Within r2SCAN+U, MnP4O11 (P-1) is found to have a paramagnetic Curie temperature θp of -1.1 K.
Within r2SCAN, MgAg5Ga6 (C2/m) is found to have a mean density of states in a window of roughly ±0.4 eV centred on EF of 0.306 states/eV per atom.
Ti2CuGe (P4/mmm) ((001) in-plane biaxial strain of +1%) was studied in PBEsol, where its lowest Γ-point phonon frequency excluding acoustic modes (imaginary reported as negative) equals 112.2 cm⁻¹.
La2NiSn3 (Cm) was studied in r2SCAN, where its elastic stiffness constant C11 equals 111 GPa, its elastic stiffness constant C12 equals 52.7 GPa, its elastic stiffness constant C13 equals 30.1 GPa, its elastic stiffness constant C22 equals 122 GPa, its elastic stiffness constant C23 equals 50.6 GPa and its elastic stiffness constant C33 equals 109 GPa.